Calculated properties

At the PBEsol level, MgCd5S4Te2 (space group P1) shows an electron effective mass of 0.11 m₀.

According to r2SCAN+U, CrLa2LiO6 (space group P-1) has an electron density-of-states effective mass of 7.4 m₀, a CB effective density of states at 300 K of 5.1e+20 per cm³, a CB1–CB2 separation within the CBM spin channel of 0.20 eV, a ΔE from CBM to opposite-spin CBM of 0.87 eV, an effective hole mass of 19 m₀ and a density-of-states mass md* for holes of 11 m₀.

At the r2SCAN level, CuIrCa2 (space group P4/mmm) shows a magnitude of the Cu quadrupole coupling constant of 0.827 MHz and a position of the highest-frequency peak in the copper NQR spectrum of 0.414 MHz.

According to BEEF-vdW, CsCl-type RhIn (space group Pm-3m) (-2% biaxial strain in the (001) plane) (remark: without LO-TO splitting) has a highest optical phonon frequency at Γ of 170 cm⁻¹.

According to WC, Al5Ni4Pt (space group P4/m) (biaxially strained by -3% in the (001) plane) has a DOS within ~0.2 eV of EF of 0.400 states/eV per atom.

According to r2SCAN+U, Mg2UMoO6 (space group R3) has a U 6d PDOS per atom integrated over occupied states of 1.6, an occupied U 6d band center relative to the valence band maximum of -4.69 eV, a U 5f PDOS per atom integrated over occupied states of 2.6, an occupied U 5f band center relative to the valence band maximum of -1.77 eV, a Mo 4d PDOS per atom integrated over occupied states of 4.0 and an occupied Mo 4d band center relative to the valence band maximum of -2.57 eV.

According to r2SCAN, K2B2S7 (space group C2/c) (absolute temperature 600 K) has an intragranular κ_lat along the a axis (grain size 100 nm) of 0.71 W m⁻¹ K⁻¹, a b-axis lattice thermal conductivity of a single 100 nm grain of 0.40 W m⁻¹ K⁻¹ and a lattice thermal conductivity along the c axis within a single 100 nm grain of 0.51 W m⁻¹ K⁻¹.

According to PET-OMat-S (machine-learned potential), NbTiSb (space group Pnma) (remark: without LO-TO splitting) has a highest optical phonon frequency at Γ of 281 cm⁻¹.